Calculated properties

## Mg2AuZn [Cmcm]
DFT-r2SCAN results
bare conduction-electron plasma energy Ep: 6.15 eV
lowest bare plasma energy over all polarisations: 4.80 eV
lowest plasmon excitation energy: 9.51 eV
LSPR quality factor −ε′/ε″ (λ = 633 nm): 1.0
αs (opaque sample): 23 %
luminous transmittance of a 10 nm thick film: 17 %

## LaRh2Zn5 [Immm]
DFT-HSE06 results
average DOS within approximately ±0.2 eV of the Fermi level: 0.365 states/eV per atom

## BaCd3Se4 [P6_3/mmc]
DFT-HSE06 results
computed Eg^dir: 1.393 eV

## MgZn3Se3Te [R3m]
DFT-HSE06 results
cell volume per atom: 25.5 Å3/atom

## InPY2 [R-3m]
r2SCAN+rVV10 results
elastic constant C11: 120 GPa
elastic constant C12: 33.6 GPa
elastic constant C13: 45.6 GPa
elastic constant C33: 107 GPa
elastic constant C44: 50.1 GPa
elastic constant C14: 25.9 GPa

## Ba2H6LiTc [P-3m1]
DFT-r2SCAN results
distance to the convex hull: 0.0 meV/atom
cohesive energy: 3.15 eV atom⁻¹
density ρ: 4.80 g/cm3

## LaOSbZn [P4/nmm], V_La, in the growth regime where the defect forms most readily
r2SCAN with HSE06 band edges results
formation energy E_f of the defect with charge 0 for a Fermi level at the top of the valence band: 2.01 eV
formation energy E_f of the defect with charge -1 for a Fermi level at the top of the valence band: 2.02 eV
formation energy E_f of the defect with charge -2 for a Fermi level at the top of the valence band: 2.07 eV
formation energy E_f of the defect with charge -3 for a Fermi level at the top of the valence band: 2.18 eV

## N3TaTiV [P-6]
DFT-r2SCAN results
cell volume per atom: 10.4 Å3/atom

## ZrRu on diamond(110)
DFT-r2SCAN results
energy per unit interface area: 3.53 J/m²

## Ba2OSnSr [Imma], 119Sn Mössbauer parameters
r2SCAN+rVV10 results
Sn IS vs. CaSnO3 or SnO2: 1.81 mm/s
quadrupole splitting ΔEQ of Sn: 0.46 mm/s
Vzz at the Sn nucleus: -5.49 ×10²¹ V/m²
quadrupole asymmetry parameter for tin: 0.05

## AgAlCr4Te8 [F-43m]
r2SCAN + spin-orbit coupling results
spin contribution to the magnetization: 0.37 T

## (10-10)-oriented GdInZn surface [P6_3/mmc], ZnIn-terminated, with 2 Gd beneath
DFT-r2SCAN results
μ_loc (topmost Gd atoms): 7.34 Bohr magnetons

## CaGeS4Sr [P2_1/m], n-type carriers
HSE06 + spin-orbit coupling results
highest power factor normalised by the relaxation time at room temperature with a Seebeck coefficient of magnitude no less than 100 microvolts per K: 5.8 ×10¹⁰ W/(m K² s)

## CaGaIr2Y [Imm2]
HISS results
remark: without LO-TO splitting
highest-frequency Γ mode without LO–TO splitting: 243 1/cm

## zinc-blende BeSe [F-43m], +1.2% biaxial strain in the (111) plane
CAM-B3LYP results
minimum optical phonon frequency ω_min at the Γ point (imaginary modes negative): 488.7 1/cm

## MnNb2S6, V_Nb^{0} in a sheet, 27-site supercell
DFT-PBEsol results
remark: not the ground state
average DOS within approximately ±0.4 eV of the Fermi level: 0.284 states/eV per atom
DOS spin polarization near EF: 14.01 %
net spin magnetic moment per cell: 7.848 Bohr magnetons
largest local spin magnetic moment μ_spin: 2.687 Bohr magnetons

## magnesium aluminate (MgAl2O4) [R3m]
DFT-PBEsol results
E_form: -2.99 eV atom⁻¹
expt.: MgAl2O4 (cubic, Fd-3m): formation enthalpy -2312.9 kJ/mol (298 K)

## Ba2O9Ti5 [Pmm2]
r2SCAN+U results
E_form: -3.08 eV atom⁻¹

## AlC4NSi4 [R3m]
DFT-r2SCAN results
formation energy with respect to competing phases: 26 meV/atom

## vanadium tetrachloride (VCl4) [P-1]
r2SCAN+U+rVV10 results
elastic constant C11: 15.3 GPa
elastic constant C12: 5.4 GPa
elastic constant C13: 5.5 GPa
elastic constant C22: 15.9 GPa
elastic constant C23: 4.3 GPa
elastic constant C33: 16.0 GPa

## BiKNaRb [P6_3mc]
DFT-HSE06 results
computed electronic band gap: 0.39 eV

## Nb3Mo4 [R-3]
DFT-r2SCAN results
average Bader volume of Nb: 14.9 Å³
average Bader volume of Mo: 17.7 Å³

## amorphous As38Ge29Se33
r2SCAN+rVV10 results
remark: a learned potential made the glass
density ρ: 4.753 g/cm3
Young's modulus: 32.525 GPa
average coordination number: 2.970
average bond distance: 2.454 Å
E_form: -0.034 eV atom⁻¹

## AlLi2Pd [F-43m]
DFT-r2SCAN results
elastic constant C11: 94.8 GPa
elastic constant C12: 62.5 GPa
elastic constant C44: 51.8 GPa